Simulation summary

SrLaZn2Si2 in P-3m1 by r2SCAN meta-GGA → cell length a 4.235 angstrom, cell length c 8.950 angstrom, crystal density 4.938 g/cc, ⟨d_NN⟩ 2.731 angstrom
orthorhombic terbium iron oxide (TbFeO3) in Pnma, orthorhombic by PBEsol+U (remark: without LO-TO splitting) → highest-frequency Γ mode without LO–TO splitting 626 1/cm
Cu2InAlTe4 in I-4, (100) surface, 15.2 Å film by PBEsol+D3(BJ) → CBM depth below vacuum 3.68 eV
monoclinic francium rubidium zinc oxide (FrRb5Zn2O5) in Cm, monoclinic by r2SCAN meta-GGA → principal component of the electric field gradient at the francium site 12.9 ×10²¹ V/m², quadrupole asymmetry parameter for francium 0.64